| Formula | Symmetry | Functional | Result |
|---|---|---|---|
| CdHg3STe3 | Pmm2 | r2SCAN | unit-cell volume (8 atoms) 262.7 Å³; volume per atom 32.84 Å³ |
| PbSnBi2 | Fm-3m | MACE-MPA-0 (machine-learned potential) | unit cell volume 488.2 Å³; number of atoms in the cell 16; volume per atom 30.52 Å³ |
| CCl2F2 | Fdd2 | rev-vdW-DF2 | unit cell volume (40 atoms) 786.1 Å³; volume per atom 19.65 Å³ |
| SrMgPd6 | #123 | SOGGA | unit cell volume (Z = 1) 130.0 Å³ |
| PbCdS2 | #166 | PBEsol+D3(BJ) | cell volume (hexagonal axes, 12 atoms) 260.2 Å³ |
| ThTe2Br2 | #12 | r2SCAN+rVV10 | unit cell volume 705.2 Å³; number of formula units Z 4; volume per atom 35.26 Å³ |
| Sn5Sb | #191 | r2SCAN | unit cell volume (6 atoms) 167.7 Å³; volume per atom 27.95 Å³ |
| Dy2Al2TeSe5 | #38 | r2SCAN+D4 | cell volume 448.2 Å³; number of formula units Z 2 |
| RbLuSe2 | #166 | r2SCAN | unit cell volume (hexagonal axes, 12 atoms) 353.2 Å³ |
| SiB | #160 | PBEsol | unit-cell volume (hexagonal axes) 122.5 Å³; number of atoms in the cell 12 |
| CuAgSn6 | #148 | SG4 | unit cell volume (hexagonal axes, Z = 3) 568.6 Å³ |
| Cs2SeBr6 | #225 | PBE+D3 | unit cell volume (36 atoms) 1323 Å³ |